Calculated properties

Cu3Au2Al (#65) by DFT (r2SCAN) -> formation energy relative to the convex hull 52 meV/atom, cohesion energy 3.82 eV atom⁻¹, electronic DOS g(EF) 0.29 per eV per atom, γ_band 4.02 mJ/(mol K²), ρ 12.07 g/cc, spin-orbit-corrected formation energy per atom -0.142 eV atom⁻¹
AgSnSe2 (#166) by DFT (r2SCAN) -> formation energy relative to the convex hull 0.0 meV/atom, cohesion energy 3.13 eV atom⁻¹, electronic DOS g(EF) 0.24 per eV per atom, γ_band 2.28 mJ/(mol K²), ρ 6.92 g/cc, spin-orbit-corrected formation energy per atom -0.331 eV atom⁻¹ [experimental value: AgSnSe2 (Fm-3m): formation enthalpy -148 kJ/mol (298 K, EMF); AgSnSe2 (cubic, Fm-3m): density 6.98 g/cm³ (X-ray density)]
Y3Rh2Ag (#123) by DFT (r2SCAN) -> formation energy relative to the convex hull 0.0 meV/atom, cohesion energy 5.05 eV atom⁻¹, electronic DOS g(EF) 0.58 per eV per atom, γ_band 8.22 mJ/(mol K²), ρ 7.56 g/cc
CoPdPt (#63) by DFT (r2SCAN) -> formation energy relative to the convex hull 0.0 meV/atom, cohesion energy 4.94 eV atom⁻¹, electronic DOS g(EF) 0.67 per eV per atom, γ_band 4.77 mJ/(mol K²), ρ 14.38 g/cc, spin-orbit-corrected formation energy per atom -0.097 eV atom⁻¹
Zr4Co (#87) by DFT (r2SCAN) -> formation energy relative to the convex hull 50 meV/atom, cohesion energy 5.57 eV atom⁻¹, electronic DOS g(EF) 1.00 per eV per atom, γ_band 11.80 mJ/(mol K²), ρ 6.85 g/cc
Sc4Zr2Sn3N3 (#15) by DFT (r2SCAN) -> formation energy relative to the convex hull 59 meV/atom, cohesion energy 5.66 eV atom⁻¹, electronic DOS g(EF) 0.32 per eV per atom, γ_band 9.2 mJ/(mol K²), ρ 6.16 g/cc, spin-orbit-corrected formation energy per atom -1.353 eV atom⁻¹
MgZr6Zn5 (#71) by DFT (r2SCAN) -> formation energy relative to the convex hull 28 meV/atom, cohesion energy 3.85 eV atom⁻¹, electronic DOS g(EF) 0.22 per eV per atom, γ_band 6.1 mJ/(mol K²), ρ 6.60 g/cc
HfCr3Ge2 (#194) by DFT (r2SCAN) -> formation energy relative to the convex hull 102 meV/atom, cohesion energy 4.26 eV atom⁻¹, electronic DOS g(EF) 0.41 per eV per atom, γ_band 5.76 mJ/(mol K²), ρ 8.62 g/cc, spin-orbit-corrected formation energy per atom -0.164 eV atom⁻¹
LaCoC2 (#76) by DFT (r2SCAN) -> formation energy relative to the convex hull 0.0 meV/atom, cohesion energy 6.28 eV atom⁻¹, electronic DOS g(EF) 0.07 per eV per atom, γ_band 0.64 mJ/(mol K²), ρ 6.83 g/cc
SrCoP (#129) by r2SCAN+rVV10 -> formation energy relative to the convex hull 79 meV/atom, cohesion energy 4.30 eV atom⁻¹, electronic DOS g(EF) 0.41 per eV per atom, γ_band 2.88 mJ/(mol K²), ρ 4.54 g/cc
Ti2FeIr (#123) by DFT (r2SCAN) -> formation energy relative to the convex hull 30 meV/atom, cohesion energy 5.93 eV atom⁻¹, electronic DOS g(EF) 0.51 per eV per atom, γ_band 4.76 mJ/(mol K²), ρ 10 g/cc, spin-orbit-corrected formation energy per atom -0.638 eV atom⁻¹
Y2Ir5SnSi2 (P4/mbm) by DFT (r2SCAN) -> formation energy relative to the convex hull 66 meV/atom, cohesion energy 6.53 eV atom⁻¹, electronic DOS g(EF) 0.28 per eV per atom, γ_band 6.6 mJ/(mol K²), ρ 13.02 g/cc, spin-orbit-corrected formation energy per atom -0.860 eV atom⁻¹